Calculated properties

Q: What does r²SCAN give for NbSc2MgN4 in #65?
A: The calculated E_gap is 0.00 eV.

Q: What does r²SCAN give for Al2Cu2PdIrTi2 in #115?
A: The Fermi-level density of states is 0.57 per eV per atom.

Task: estimate the r²SCAN + spin-orbit coupling result for Ba3SrS4 in P4/mmm.
Answer: electronic band gap at the r2SCAN+SOC level 2.51 eV

Task: estimate the r²SCAN result for Pt3Ba4Ge in #25.
Answer: Fermi-level DOS including spin-orbit effects 0.43 per eV per atom

Q: What does r²SCAN give for Sc6CBi2 in Fm-3m?
A: The reflectance trough wavelength is 490 nm and the dip reflectance is 34 %.

Task: estimate the r²SCAN + spin-orbit coupling result for holes in the valence band of C11H8Cl2N2OZn in #15.
Answer: thermopower at 900 K for a doping level of 1e+18 cm⁻³ 720 μV K⁻¹, thermopower at 900 K for a doping level of 1e+19 cm⁻³ 522 μV K⁻¹, thermopower at 900 K for a doping level of 1e+20 cm⁻³ 323 μV K⁻¹ and thermopower at 900 K for a doping level of 1e+21 cm⁻³ 117 μV K⁻¹

Task: estimate the r²SCAN result for VLa2BaN4 in #63.
Answer: Js 0.034 T and degree of spin polarisation at the Fermi energy 38 %

Q: What does r²SCAN give for Zn5PtLa6 in #65?
A: The L* is 83, the CIE 1976 a* coordinate is -4, the colour coordinate b* is 0.00 and the CIELAB chroma C* is 4.

Task: estimate the r²SCAN+rVV10 result for Pt3Cs2Se4 in #69.
Answer: shear modulus 10.6 GPa, elastic modulus (E) 28.2 GPa, ν 0.33, calculated density 7.56 g/cm^3, bulk modulus 23.8 GPa and A^U 2.3

Task: estimate the r²SCAN+rVV10 result for Cu(001) on top of monoclinic tungsten trioxide-structured WO3(001).
Answer: interfacial spacing d 1.55 angstrom

Task: estimate the r²SCAN+U result for AlFeMg2KSi3O12 in #1.
Answer: mean Fe spin moment together with the spin it induces in its surroundings 4 μB

Task: estimate the rev-vdW-DF2 result for ZnGeTe2 in #156.
Answer: enthalpy of formation -0.21 eV per atom

Task: estimate the r²SCAN+U result for Cs4LiPu3O12 in I4/m.
Answer: total spin mag. moment incl. SO coupling 4.68 μB per formula unit

Task: estimate the r²SCAN result for AlW4V in #12.
Answer: Fermi-level density of states 0.42 per eV per atom

Task: estimate the r²SCAN result for a (011)-oriented surface of Ga2Y4O in #11.
Answer: specific surface energy 1.10 J/m^2

Task: estimate the r²SCAN+rVV10 result for a-Hf0.8Lu0.12Ti0.08O1.94 (remark: a learned potential made the glass).
Answer: cv (harmonic, 500 K) 0.331 J/(g K) and cv (harmonic, 600 K) 0.342 J/(g K)

Task: estimate the r²SCAN+rVV10 result for a (100)-oriented surface of MgV2O8H4 in #5.
Answer: E_vac − E_VBM 7.09 eV

Q: What does r²SCAN give for ordered RuSb1.5P0.5 in #6 (at 300 K)?
A: The third-order force as a percentage of the second-order force for classical thermal displacements is 13, the percentage of the inverse lifetime of heat-carrying phonons due to four-phonon collisions is 4 and the percentage of κ_lat carried by phonon coherences is 0.00.

Task: estimate the r²SCAN result for CsLiMgH4 in P4/nmm.
Answer: magnetic moment per atom 0.00 μB per atom

Task: estimate the PBEsol+DMFT at 600 K with a fixed double counting, paramagnetic result for Mn2TiZr in #225 (double counting: fixed, bands: pbesol, kelvin: 600).
Answer: band gap of the paramagnetic state from DMFT 0.0 eV, mass enhancement m*/m from DFT+DMFT 2.00, DMFT electronic specific heat coefficient per formula unit 33.1 mJ/(mol K²), largest screened local moment along one axis from paramagnetic DMFT 1.19 μB and largest equal-time local moment along one axis in DMFT 2.34 μB

Task: estimate the r²SCAN result for AuCa in #62.
Answer: bare plasma frequency ωpl 4.09 eV, root mean square (RMS) electron velocity on the Fermi surface 5.84 ×10⁵ m/s, ρ0λ product 18.4 ×10⁻¹⁶ Ω m², minimum plasma frequency 3.43 eV, maximum plasma frequency 4.55 eV and product of bulk resistivity and mean free path (ρ0λ) along the optimal axis 15.1 ×10⁻¹⁶ Ω m²

Task: estimate the r²SCAN result for a (10-1)-oriented surface of Ac3GeS2 in #15.
Answer: specific surface energy 0.63 J/m^2

Q: What does r²SCAN give for Au2PtRh in #99?
A: The ρλ along the worst axis is 19.5 ×10⁻¹⁶ Ω m².

Task: estimate the GGA-PBEsol result for Al2InBN4 in #8.
Answer: average electron effective mass 0.27 m_0